Simulation summary

Calculations on Ca3MnN3 (Cmcm, No. 63) with r2SCAN meta-GGA yield an energy above the hull (EAH) of 0.0 meV atom⁻¹, a crystal binding energy relative to isolated atoms of 4.45 eV/atom and a ρ_calc of 3.39 g/cm³. Calculations on LaAlSi (I4_1md, No. 109) with r2SCAN meta-GGA yield a partial DOS of La 5d states at E_F per eV and La atom of 0.17, a partial DOS of La 4f states at E_F per eV and La atom of 0.028, a partial DOS of Al 3p states at E_F per eV and Al atom of 0.060 and a partial DOS of Si 3p states at E_F per eV and Si atom of 0.046. Calculations on RbCN (Pmmn) (on the lattice of KCN) with r2SCAN meta-GGA yield a lowest zone-center optical phonon frequency (negative if imaginary) of 15.73 1/cm, a one-third of the trace of the high-frequency dielectric tensor of 2.176 and an orientationally averaged refractive index in the long-wavelength limit of 1.475. Calculations on Ti3AuC (Cmcm) with r2SCAN meta-GGA yield a V_zz(C) of 0.30 ×10²¹ V/m². With DFT (PBEsol), we obtain for Fe7Cr6 (R-3m, No. 166) (+2% biaxial strain in the (0001) plane) (remark: doubtful) an electronic density of states near the Fermi level (within about 0.4 eV) of 1.383 states/eV per atom, a spin polarisation in the vicinity of the Fermi level of 0.93 %, a maximum local spin moment of 0.974 μ_B, a strain energy per atom of 13.19 meV atom⁻¹ and an average in-plane stress (tensile positive) of 9.570 GPa. With r2SCAN meta-GGA, we obtain for SrZnB2O5 (C2, No. 5) (at 600 K) a κ_L of 1.6 W/(m·K), a lattice contribution to thermal conductivity in the isotopically pure limit of 1.7 W/(m·K), a phonon thermal conductivity κ_ph in grains of size 100 nm of 1.5 W/(m·K), a thermal diffusivity α (lattice only) of 0.56 mm²/s, a volumetric heat capacity at constant volume of 2.96 MJ/(m³ K) and a C_v-weighted anharmonic phonon linewidth as % of frequency of 7.7. With r2SCAN meta-GGA, we obtain for La4Ga2C (I4/mmm, No. 139) a maximum ρλ over the transport axes of 353 ×10⁻¹⁶ Ω m². With r2SCAN meta-GGA, we obtain for LaCoP (I4_1md, No. 109) an average atomic basin volume of lanthanum from Bader analysis of 21.0 Å³, an average atomic basin volume of cobalt from Bader analysis of 15.9 Å³ and an average atomic basin volume of phosphorus from Bader analysis of 21.9 Å³. Calculations on the (101) surface of Ra2TeH2 (I4/mmm, No. 139) (12.7 Å film) with HSEsol yield a surface ionisation energy of 3.0 eV. Calculations on Sr2HfGeO6 (I4_122, No. 98) with r2SCAN meta-GGA yield a ρ_calc of 7.00 g/cm³, an energy relative to competing phases of 37 meV atom⁻¹ and a crystal binding energy relative to isolated atoms of 6.13 eV/atom. Calculations on Ta5V (Cmmm, No. 65) with HSE06 hybrid DFT (remark: without LO-TO splitting) yield a maximum zone-center phonon frequency (no LO-TO splitting) of 232 1/cm. Calculations on Si-III (+0.5% biaxial strain in the (110) plane) with r2SCAN meta-GGA (remark: without LO-TO splitting) yield a maximum zone-center phonon frequency (no LO-TO splitting) of 452 1/cm. In the lab, unstrained Si (Fd-3m) shows a highest zone-centre phonon of 520 cm⁻¹ (Raman scattering). Calculations on P42/mnm V8N(100) on Fm-3m TaN(100) with r2SCAN+rVV10 yield an interface separation energy of 4.39 J/m2, a shortest interfacial contact distance of 1.86 angstrom and a work function difference (V8N minus TaN) of 1.76 eV. Calculations on electrons in Bi3O2Se3 (I4/mmm) with r2SCAN+SOC (remark: The undoped crystal's own electrons and holes change the coefficient by 10 μV/K or more up to 10¹⁸ per cm³ at 300 K, up to 10¹⁹ at 600 K and up to 10²⁰ at 900 K, and the second set's often at heavier doping and lower temperature too. Those values hang on the gap, and on giving electrons and holes the same relaxation time. r2SCAN usually makes a gap too narrow) yield a Seebeck coefficient S at T = 600 K and doping concentration 1e+18 cm⁻³ of -144 μV K⁻¹, a Seebeck coefficient S at T = 600 K and doping concentration 1e+19 cm⁻³ of -152 μV K⁻¹ and a Seebeck coefficient S at T = 600 K and doping concentration 1e+20 cm⁻³ of -96 μV K⁻¹. With HSE06 hybrid DFT, we obtain for SrBiAsO6 (P312) (remark: without LO-TO splitting) a maximum zone-center phonon frequency (no LO-TO splitting) of 683 1/cm. Calculations on Zr2MnNi3 (P63/mmc) with r2SCAN meta-GGA yield a partial DOS of Zr 4d states at E_F per eV and Zr atom of 1.16, a partial DOS of Mn 3d states at E_F per eV and Mn atom of 0.48 and a partial DOS of Ni 3d states at E_F per eV and Ni atom of 0.57. With optPBE-vdW, we obtain for RbSnInCl6 (P312, No. 149) a ΔH_f of -1.5 eV/atom. Calculations on MgPt2 (I4_1/amd, No. 141) with r2SCAN meta-GGA yield a bulk modulus K of 180 GPa. With r2SCAN meta-GGA, we obtain for LiLa2PtO6 (P21/c) a partial DOS of La 5d states at E_F per eV and La atom of 0.071, a partial DOS of La 4f states at E_F per eV and La atom of 0.023, a partial DOS of Pt 5d states at E_F per eV and Pt atom of 1.22 and a partial DOS of O 2p states at E_F per eV and O atom of 0.32. With r2SCAN meta-GGA, we obtain for TiFeNi6 (P4/mmm) a volume scaling exponent of the magnetic moment of 0.71 and a hydrostatic bulk modulus of 211 GPa. Calculations on Zr2NiRuBi2 (I-42d, No. 122) with r2SCAN meta-GGA yield a root-mean-square displacement of Zr along one axis at 0 K of 0.035 angstrom, a root-mean-square displacement of Ni along one axis at 0 K of 0.042 angstrom, a root-mean-square displacement of Ru along one axis at 0 K of 0.033 angstrom and a root-mean-square displacement of Bi along one axis at 0 K of 0.029 angstrom. Calculations on SrP2 (P2_1/c, No. 14) with r2SCAN meta-GGA yield a root-mean-square displacement of Sr along one axis at 0 K of 0.047 angstrom and a root-mean-square displacement of P along one axis at 0 K of 0.055 angstrom. With r2SCAN+rVV10, we obtain for FrYMnTe3 (Cmcm, No. 63) an abs(m_spin) on Mn (SOC) of 4.26 μ_B. Calculations on K2SnPbF6 (Pm, No. 6) with DFT (PBEsol) yield a volume per atom of 21 A^3/atom. With r2SCAN+rVV10 with HSE06 band edges, we obtain for the TaB2 (10-11)/TiS3 (001) interface (remark: this method failed a lab check: a barrier's change between two metals on one substrate) a Φ_Bn of 0.07 eV and a Φ_Bp of 1.02 eV. Calculations on EuSnSbO6 (P312) with r2SCAN meta-GGA yield a m_e* of 8.80 m_e. With r2SCAN with HSE06 band edges, we obtain for a Bi vacancy defect in DyPdBi (F-43m, No. 216) (remark: 4f levels left out) an E(+/0) - E_VBM of 0.12 eV and an E_CBM - E(+/0) of 0.11 eV. Calculations on Cu2Au3Zn (Cmmm, No. 65) with r2SCAN meta-GGA yield a dip position in the reflection spectrum of 410 nm and a reflectance R(λ_dip) of 43 %. With r2SCAN meta-GGA, we obtain for Mn13Pt6Sb13 (R3) a volume per atom of 22 A^3/atom. With r2SCAN with HSE06 band edges, we obtain for a Ga vacancy defect in MgGa2SiAs4 (I-42m, No. 121) (remark: further charges may be stable) an E(3+/+) - E_VBM of 0.05 eV, an E_CBM - E(3+/+) of 1.50 eV, an E(+/2-) - E_VBM of 0.70 eV, an E_CBM - E(+/2-) of 0.85 eV, an E(2-/3-) - E_VBM of 1.11 eV and an E_CBM - E(2-/3-) of 0.44 eV. With r2SCAN meta-GGA, we obtain for CuAu-ordered GaAlN2 (P-4m2) a frequency ω of the strongest infrared-active mode of 583 1/cm, an integrated intensity of the strongest infrared absorption band of 1530 km/mol, an IR intensity summed over all modes of 3811 km/mol and a max. polar LO freq. of 835 1/cm. With r2SCAN meta-GGA, we obtain for Pd4SnSi3 (Pm, No. 6) an elastic constant C11 of 200 GPa, an elastic constant C12 of 129 GPa, an elastic constant C13 of 110 GPa, an elastic constant C22 of 166 GPa, an elastic constant C23 of 122 GPa and an elastic constant C33 of 192 GPa.